First-principles data

When tetragonal AsCuGa2S2 in I-4m2 is calculated with r2SCAN meta-GGA, the strongest IR peak position is 274 cm-1, the intensity of the strongest IR band is 462 km/mol, the summed IR intensity ΣI_IR is 1431 km/mol and the frequency of the highest polar LO mode is 329 cm-1.

When tetragonal cerium tetraboride in P4/mbm is calculated with r2SCAN meta-GGA, the 5d orbital population per Ce atom (occupied states) is 2.1, the barycentre of the filled part of the Ce 5d band referenced to the Fermi energy is -3.91 eV, the 4f orbital population per Ce atom (occupied states) is 1.1, the barycentre of the filled part of the Ce 4f band referenced to the Fermi energy is -0.88 eV, the 2p orbital population per B atom (occupied states) is 2.3 and the barycentre of the filled part of the B 2p band referenced to the Fermi energy is -4.87 eV.

When MgCl2(0001) on a Sc2O2S(0001) substrate is calculated with r²SCAN+rVV10, the interface separation energy is 0.313 J/m2, the minimum interfacial distance is 3.25 Å and the interfacial dipole is -0.543 eV.

When interstitial Cr in 4H-SiC in P63mc is calculated with DD-RSH-CAM, the zero-phonon line (ZPL) for electron capture at q = +2 is 1.79 eV, the relaxation energy for electron capture in charge state +2 is 0.37 eV, the mean phonon energy ħω for electron capture at q = +2 is 96 meV, the lower limit on the Huang–Rhys factor for electron capture by a center of charge +2 is 3.9, the classical barrier for nonradiative electron capture in the +2 charge state is 1.35 eV and the photoluminescence peak energy for radiative recombination of a conduction-band electron with the defect in charge state +2 is 1.42 eV.